DFT results

crystal  space group  functional  unit cell volume (hexagonal axes, Z = 3) [Å³]
rhombohedral Be2F8Na2Sr  R-3m  DFT (PBEsol)  451.3